Compound & Space group & Functional & Result \\
\hline
tetragonal VW7 & No. 123 & r²SCAN & unit cell volume (Z = 1) 124.6 Å³ \\
cubic ZrCo2Zn & No. 225 & PET-OMat-S (machine-learned potential) & conventional cell volume 219.2 Å³; number of formula units Z 4 \\
tetragonal La2TiNbGe2 & No. 115 & r2SCAN+D3(BJ) & volume of the unit cell 138.5 Å³; number of formula units Z 1 \\
tetragonal NaLi2Mn4N3S & No. 99 & r²SCAN & unit-cell volume 150.8 Å³; number of formula units Z 1; volume per atom 13.71 Å³ \\
orthorhombic Fe6AlGe & No. 59 & r²SCAN & unit cell volume (16 atoms) 193.8 Å³; volume per atom 12.11 Å³ \\
Sn3Si2 & Imm2 & r²SCAN & unit cell volume 566.6 Å³; number of formula units Z 4 \\
tetragonal CaY4Mg5 & No. 123 & r²SCAN & cell volume V 284.0 Å³; number of atoms in the cell 10 \\
LuBi2O4Br & P4/mmm & GGA-PBE & volume of the unit cell (8 atoms) 143.7 Å³ \\
trigonal ZrW2MoN4 & No. 156 & r²SCAN & volume of the unit cell (Z = 1) 84.51 Å³ \\
monoclinic YMn3Al9 & No. 12 & r²SCAN & unit-cell volume (26 atoms) 409.2 Å³; volume per atom 15.74 Å³ \\
tetragonal Li5Cl4Br & No. 139 & r²SCAN & volume of the unit cell (20 atoms) 350.8 Å³; volume per atom 17.54 Å³ \\
Ta3Sb & Pm-3n & r²SCAN & unit cell volume 146.3 Å³; number of formula units Z 2 \\
orthorhombic CdZrO3 & No. 62 & SevenNet-0 (machine-learned potential) & conventional cell volume (20 atoms) 262.4 Å³ \\
Ti2NbVN4 & Pmmm & GFN1-xTB (tight binding) & volume of the unit cell (Z = 1) 65.94 Å³ \\
trigonal GeSnS2Te2 & No. 164 & rev-vdW-DF2 & unit cell volume (6 atoms) 153.3 Å³ \\
marcasite-type OsSb2 & - & r2SCAN-L & unit cell volume 132.1 Å³; number of atoms in the cell 6 \\